BiH3 (space group No. 40) by rev-vdW-DF2 (remark: doubtful) -> conventional cell volume (Z = 4) 290.5 Å³
Li2SrIn2Ge2 (space group No. 166) by r2SCAN -> unit cell volume (hexagonal axes) 464.5 Å³, number of atoms in the cell 21
CaAgBi (space group No. 194) by AM05 -> cell volume V (Z = 2) 158.2 Å³
CsRbSc2Se4 (space group C2/m) by SevenNet-0 (machine-learned potential) -> cell volume 467.5 Å³, number of atoms in the cell 16, volume per atom 29.22 Å³
HgPbP14 (space group Pnma) by r2SCAN -> unit cell volume 1442 Å³, number of formula units Z 4, volume per atom 22.53 Å³
WCo3 (space group R-3m) by r2SCAN -> conventional cell volume (hexagonal axes) 408.8 Å³, number of atoms in the cell 36, volume per atom 11.36 Å³
KSrFeBr5 (space group C2/c) by r2SCAN+U+rVV10 -> volume of the conventional unit cell (32 atoms) 1139 Å³, volume per atom 35.60 Å³
Mg2Cu3PtZn6 (space group Imm2) by HSEsol -> volume of the unit cell (Z = 2) 362.2 Å³
MnCoAl2 (space group No. 131) by r2SCAN -> conventional cell volume 199.8 Å³, number of atoms in the cell 16, volume per atom 12.49 Å³
KMoSe2 (space group Cmmm) by r2SCAN -> unit cell volume (Z = 8) 891.5 Å³
γ-SnF2 (space group P41212) by PET-OMat-S (machine-learned potential) -> conventional cell volume (12 atoms) 232.8 Å³, volume per atom 19.40 Å³
BaNi4O8 (space group No. 166) by r2SCAN -> volume of the conventional unit cell (hexagonal axes) 529.6 Å³, number of atoms in the cell 39